Simulation summary

melt-quenched amorphous cobalt-niobium-aluminum (81 at.% Co, 14 at.% Nb and 5 at.% Al) | DFT-r2SCAN (remark: a learned potential made the glass) | phonon entropy at 300 K 3.63 k_B per atom | zero-point vibrational energy (ZPVE) 36.0 meV per atom
fluorite-type cobalt disilicide (CoSi2) in No. 225, -1% biaxial strain in the (001) plane | PBEsol+DMFT | Sommerfeld constant 2.580 mJ/(mol K²); vs measured: unstrained CoSi2 (Fm-3m): Sommerfeld coefficient 3.69 mJ/(mol K²) (low-temperature specific heat)
dizirconium carbide (Zr2C) in No. 166 | DFT-PBEsol | lowest zone-centre optic mode frequency (negative when imaginary) 188.4 cm-1 | linear CTE α_avg (300 K) 4.909 10⁻⁶/K | Gruneisen gamma at 300 K 0.898 | Cp(300 K) 62.52 J/(mol K) | entropy (298.15 K) 68.43 J/(mol K)
CuGaPt in No. 12 | DFT-r2SCAN | energy above the convex hull 102 meV per atom | cohesive energy per atom 4.51 eV atom⁻¹ | total DOS at the Fermi energy 0.27 per eV per atom | γ_band 1.92 mJ/(mol K²) | mass density 13.02 g/cc | formation energy with SOC -0.348 eV atom⁻¹